Calculated properties

r2SCAN+U run on Fe2WO6 in Cc finished: magnetisation with non-collinear order allowed = 0.00 T, net moment per magnetic atom from an unconstrained noncollinear calculation = 0.00 μB